Simulation summary

Al1 Pt1 Sr1 (No. 62)
functional: r²SCAN
L* value: 77
a*: 1
yellowness (b*): -3
chroma (C*ab): 3

Ir5 La1 Si2 (No. 71)
functional: r²SCAN
L* value: 78
a*: 0.00
yellowness (b*): 3
chroma (C*ab): 3

Sr2CuZn4Si3 (P-4m2)
functional: r²SCAN
L* value: 75
a*: -2
yellowness (b*): -2
chroma (C*ab): 3

Ag2 Br9 Cs3 Pd1 (No. 164)
functional: r2SCAN+rVV10
L* value: 54
a*: 16
yellowness (b*): 34
chroma (C*ab): 38

Ag1 Ca3 Ga3 Si2 (No. 189)
functional: r²SCAN
L* value: 83
a*: -3
yellowness (b*): 4
chroma (C*ab): 5

Y2InBi (Cmcm)
functional: r2SCAN+rVV10
L* value: 72
a*: -2
yellowness (b*): 4
chroma (C*ab): 4

MgRhPt (Imma)
functional: r²SCAN
L* value: 85
a*: 0.00
yellowness (b*): 2
chroma (C*ab): 2

Cu1 Ni1 Pt2 Sc2 (No. 72)
functional: r²SCAN
L* value: 81
a*: -1
yellowness (b*): 0.00
chroma (C*ab): 1

B6 Mg2 Ru1 (No. 55)
functional: r²SCAN
L* value: 68
a*: -1
yellowness (b*): -2
chroma (C*ab): 3

As2 Sb1 Y1 (No. 6)
functional: r2SCAN+rVV10
L* value: 80
a*: -1
yellowness (b*): 5
chroma (C*ab): 5

N1 Nb1 Sn1 Ti2 (No. 63)
functional: r²SCAN
L* value: 74
a*: 3
yellowness (b*): 3
chroma (C*ab): 4

Au1 C2 Y3 (No. 194)
functional: r²SCAN
L* value: 81
a*: 0.00
yellowness (b*): 2
chroma (C*ab): 2

As4 La2 Pd4 Sr1 (No. 47)
functional: r²SCAN
L* value: 70
a*: 2
yellowness (b*): -2
chroma (C*ab): 3

Zr6Ru5Zn (Immm)
functional: r²SCAN
L* value: 76
a*: 2
yellowness (b*): 2
chroma (C*ab): 3

Ba2 P1 Pt5 (No. 107)
functional: r²SCAN
L* value: 75
a*: -1
yellowness (b*): 2
chroma (C*ab): 2

La2 Ni4 Sb3 Sn1 (No. 115)
functional: r²SCAN
L* value: 73
a*: 0.00
yellowness (b*): 7
chroma (C*ab): 7

Al2 C2 Ti3 V1 (No. 156)
functional: r²SCAN
L* value: 73
a*: 0.00
yellowness (b*): -1
chroma (C*ab): 1

Cu2 S1 Se1 Te1 Zr1 (No. 12)
functional: r²SCAN
L* value: 69
a*: 0.00
yellowness (b*): 4
chroma (C*ab): 4

Au1 Se1 Te1 (No. 156)
functional: r2SCAN+rVV10
L* value: 94
a*: -1
yellowness (b*): 6
chroma (C*ab): 6

Ir1 Sb1 Sr1 (No. 12)
functional: r2SCAN+rVV10
L* value: 73
a*: 2
yellowness (b*): 4
chroma (C*ab): 5

P2 S1 Sc6 Te3 (No. 12)
functional: r²SCAN
L* value: 63
a*: 6
yellowness (b*): 5
chroma (C*ab): 7

As1 C2 Nb3 (No. 194)
functional: r²SCAN
L* value: 84
a*: -2
yellowness (b*): 8
chroma (C*ab): 8

Ca1 In5 Ru1 (No. 123)
functional: r²SCAN
L* value: 83
a*: -3
yellowness (b*): 0.00
chroma (C*ab): 3

C1 Ni1 Ti3 (No. 63)
functional: r²SCAN
L* value: 74
a*: 6
yellowness (b*): 3
chroma (C*ab): 7

Pt2 Sn3 Sr2 (No. 12)
functional: r²SCAN
L* value: 79
a*: -3
yellowness (b*): 4
chroma (C*ab): 5

one-dimensional long-period superstructure PdCu3 (No. 123)
functional: r²SCAN
L* value: 83
a*: 1
yellowness (b*): 6
chroma (C*ab): 6

SrAg2GaSn (I4mm)
functional: r²SCAN
L* value: 78
a*: 4
yellowness (b*): 4
chroma (C*ab): 5

Ni5 Pd4 (No. 139)
functional: r²SCAN
L* value: 87
a*: -2
yellowness (b*): 7
chroma (C*ab): 8

Al4 Ir1 Ni1 Ru2 (No. 166)
functional: r²SCAN
L* value: 74
a*: -1
yellowness (b*): 2
chroma (C*ab): 3

Ca2 In1 Ni4 Sn3 (No. 115)
functional: r²SCAN
L* value: 79
a*: 2
yellowness (b*): 11
chroma (C*ab): 12

MgRh6GeAs3 (P-6m2)
functional: r²SCAN
L* value: 75
a*: 3
yellowness (b*): -1
chroma (C*ab): 3

Cu1 In1 Mg1 Pt1 (No. 216)
functional: r²SCAN
L* value: 73
a*: 17
yellowness (b*): -7
chroma (C*ab): 19